Simulation summary

formula  symmetry  case  theory  result
HgSe2SnTe2Zn2  P1  -  MACE-MPA-0 (machine-learned potential)  lowest optical phonon at the zone centre (negative if imaginary) 24.79 cm⁻¹
CdO2Sr  R-3m  -  r²SCAN  lowest optical phonon at the zone centre (negative if imaginary) 99.09 cm⁻¹
NPY10  P2/m  (001)-plane biaxial strain: +2%  PBEsol  lowest optical phonon at the zone centre (negative if imaginary) 34.80 cm⁻¹
Nb3Co2Al3  P-62m  -  PET-OMat-S (machine-learned potential)  lowest optical phonon at the zone centre (negative if imaginary) 118.3 cm⁻¹
LaYGaAl  Amm2  -  MACE-MPA-0 (machine-learned potential)  lowest optical phonon at the zone centre (negative if imaginary) 74.23 cm⁻¹
FeNiPt2  P4/mmm  -2.25% strain applied along the [001] axis  PBEsol  lowest optical phonon at the zone centre (negative if imaginary) 110.6 cm⁻¹
Y2Sc2AlN5  R3m  +2% uniaxial strain along [1-100]  PET-OMAD-S+D3(BJ) (machine-learned potential)  lowest optical phonon at the zone centre (negative if imaginary) 105.8 cm⁻¹
PdPtRuTi  Pmmm  -  PBEsol  lowest optical phonon at the zone centre (negative if imaginary) 117.0 cm⁻¹; electron-phonon coupling constant λ 0.391; electrons' mean free path at 300 K 5.323 nm
NiPtRu2Si2  P4/mmm  -  SevenNet-l3i5 (machine-learned potential)  lowest optical phonon at the zone centre (negative if imaginary) 74.93 cm⁻¹
rutile-type IrO2  -  +2% strain along [100], no Poisson relaxation  PBEsol  lowest optical phonon at the zone centre (negative if imaginary) 179.3 cm⁻¹
CoEuFeP2  I-4m2  -  MACE-MPA-0 (machine-learned potential)  lowest optical phonon at the zone centre (negative if imaginary) 125.0 cm⁻¹
KNbS2  P-6m2  -  r²SCAN  lowest optical phonon at the zone centre (negative if imaginary) 117.2 cm⁻¹; mean lattice thermal conductivity at 300 K 14.36 W/(m K); lattice thermal conductivity across the c axis at 300 K 17.77 W/(m K); lattice thermal conductivity along the c axis at 300 K 7.528 W/(m K); mean lattice thermal conductivity at 300 K with a single isotope of each element 14.66 W/(m K)
Al2In2P3Sb  Cm  -  PBEsol  lowest optical phonon at the zone centre (negative if imaginary) 34.06 cm⁻¹
ordered Sn0.4Si0.4Ge0.2  R3m  -2.4% strain along [0001], no Poisson relaxation  PBEsol  lowest optical phonon at the zone centre (negative if imaginary) 33.75 cm⁻¹
AlAsGa2Sb2  P3m1  +2.25% strain applied along the [0001] axis  r²SCAN  lowest optical phonon at the zone centre (negative if imaginary) 48.72 cm⁻¹
Al4As4InSb  Imm2  -  MACE-MPA-0 (machine-learned potential)  lowest optical phonon at the zone centre (negative if imaginary) 52.14 cm⁻¹